DFT results

| Crystal | Symmetry | Functional | Result |
|---|---|---|---|
| Ag17 Ge1 Pt9 | R3m, no. 160 | r²SCAN | unit cell volume (hexagonal axes, Z = 3) 1331 Å³ |
| Fe1 Ni2 Pt1 | P4/mmm, no. 123 | SevenNet-0 (machine-learned potential) | volume of the unit cell 49.73 Å³; number of atoms in the cell 4 |